Simulation summary

compound, space group, method, remark, result
FeInRh2, Fm-3m, PBEsol+SOC, -, net moment 4.22 μB per formula unit
OsPd2Zr6, P-62m, PBEsol, -, total magnetic moment 0.00 μB/formula unit
Ge2NbTiY2, P-4m2, LAK, -, magnetic moment per formula unit 0.00 μB
NiPt, R-3m, GAM, -, total spin moment 1.08 μB/formula unit
MnP2O6, C2/c, r2SCAN+U, -, total magnetic moment 0.00 μB per formula unit
Bi3AsO6, P21/m, r²SCAN, -, magnetic moment 0.00 μB per formula unit
Se8TaTi2V, Cmm2, r²SCAN, another spin order may be lower, magnetic moment 1.89 μB/formula unit
TlPdTe, Pnma, r²SCAN, -, total spin moment 0.00 μB/formula unit
Cs2S2 (dicesium disulfide), Pbam, r2SCAN+rVV10, -, net moment per formula unit 0.00 μB
Hf2Li2S6U, C2/m, r²SCAN, -, net moment 0.00 μB per formula unit
KTeF5 (potassium pentafluorotellurate(IV)), P4/nmm, r²SCAN, -, magnetic moment 0.00 μB/formula unit
AuCrFe2N, P4/mmm, LDA, another spin order may be lower, magnetic moment 5.91 μB per formula unit
Al3CoCu2, P4/mmm, PBEsol, -, magnetic moment per formula unit 0.43 μB
MoNbO6Ti, P3m1, rVV10, doubtful; another spin order may be lower, magnetic moment per formula unit 0.61 μB
CoO6ReSr, P4/nmm, r2SCAN+U, -, total spin moment 0.00 μB/formula unit
orthorhombic perovskite lanthanum indium oxide, -, r²SCAN, -, total spin moment per formula unit 0.00 μB